Computed values

HfZrCu (Ima2, No. 46) by r²SCAN with the coupling to phonons -> Sommerfeld coefficient γ in r2SCAN 21.56 mJ/(mol K²)
Ba3LaCrO6 (R-3c, No. 167) by PBE+U -> formation energy -3.06 eV per atom
H-Si-NH-Si(O)-CN dimer configuration with an applied strain of −1% by DFT (PBE) -> strain and crowding energy 0.93 eV per dimer, ionisation energy 6.25 eV
Gd2Pt15Cd3 (R-3m) by DFT (r2SCAN) -> volume 16.6 Å³ per atom
LiTlO2 (I41/amd, No. 141) by DFT (r2SCAN) -> density 8.44 g/cm³, energy above competing phases 31 meV/atom, cohesive energy 3.56 eV/atom
Sr2Ni3CuP4 (P-4m2, No. 115), no spin by DFT (r2SCAN) -> density 5.29 g/cm³, cohesive energy 4.30 eV/atom, states at Fermi level 0.57 per eV per atom
YRhH (P4/mmm, No. 123) by DFT (r2SCAN) -> formation energy -0.75 eV per atom
Na2Ca(CO3)2 (P1, No. 1) by PBEsol, of the electrons alone -> refractive index 1.592, birefringence 0.171 [expt.: Na2Ca(CO3)2 (hexagonal): refractive index 1.504 (single crystal, at 589 nm, along c)]